| crystal | symmetry | case | theory | remark | energy relative to the P3m1 order with 0% unlike pairs [meV/atom] |
|---|---|---|---|---|---|
| V<sub>3</sub>WSi<sub>2</sub>C<sub>6</sub> | P3m1, no. 156 | P3m1 ordering, 17% unlike pairs | r2SCAN | doubtful: it includes the strain energy of another functional's geometry | -11.57 |